Simulation summary

Calculations on KBPO4F (Cc) with r2SCAN yield a strongest Raman line of 587 cm-1, a strongest Raman line percent of area of 21, a strongest Raman line efficiency of 14 ×10⁻⁹ per cm per sr, a total Raman efficiency of 68 ×10⁻⁹ per cm per sr and a mean electronic permittivity of 2.24.